Computed values

Formula & Symmetry & Functional & Result \\
\hline
Y$_3$RhPd$_2$InSn$_2$ & Amm2 & PBEsol & cell volume V 374.8 Å³; number of atoms in the cell 18 \\
ordered ZrSi$_{0.5}$Ge$_{0.5}$ & Pmn2$_1$ & r²SCAN+SOC & cell volume V 145.7 Å³; number of atoms in the cell 8 \\
InGa$_4$BSb$_6$ & P3m1 & r²SCAN & cell volume V 336.7 Å³; number of formula units Z 1 \\
TlCd2Se3 & P1 & r²SCAN+rVV10 & cell volume V 353.4 Å³; number of formula units Z 2 \\
NbIr$_3$ & R$\bar{3}$m & PBEsol & cell volume V (hexagonal axes) 175.6 Å³; number of atoms in the cell 12 \\
HgZn$_3$Te$_4$ & Pmm2 & r²SCAN & cell volume V 239.6 Å³; number of formula units Z 1 \\
BaCaH$_2$O$_2$At$_2$ & Cm & r²SCAN+D3(BJ) & cell volume V 401.5 Å³; number of atoms in the cell 16 \\
TaAu & P4/nmm & PET-OMAD-S (machine-learned potential) & cell volume V 68.66 Å³; number of formula units Z 2 \\